According to DFT-r2SCAN, rhombohedral Cu3Pd3Hf2 (space group No. 155) has a Hf 5d orbital occupancy per atom of 3.1, an occupied Hf 5d band center relative to the Fermi level of -2.56 eV, a Pd 4d orbital occupancy per atom of 9.3, an occupied Pd 4d band center relative to the Fermi level of -3.29 eV, a Cu 3d orbital occupancy per atom of 9.7 and an occupied Cu 3d band center relative to the Fermi level of -3.01 eV.